According to r²SCAN, Ba5Ga2Al3Ge in P-6m2 has a 5p-projected electron count per Ba site in the occupied bands of 5.9, a mean energy of the filled barium 5p states measured from the Fermi level of -13.99 eV, a 4s-projected electron count per Ga site in the occupied bands of 1.4, a mean energy of the filled gallium 4s states measured from the Fermi level of -5.63 eV, a 4p-projected electron count per Ga site in the occupied bands of 2.9 and a mean energy of the filled gallium 4p states measured from the Fermi level of -1.75 eV.
According to r²SCAN, La₂YIn₃ in No. 123 has a CIE L* of 82, a CIE 1976 a* coordinate of -2, a b* coordinate in CIELAB colour space of 0.00 and a CIELAB chroma C* of 2.